Calculated properties

Q: What does MACE-MPA-0 (machine-learned potential) give for triclinic NaSeO4 [P-1]?
A: The unit cell volume (Z = 2) is 182.0 Å³.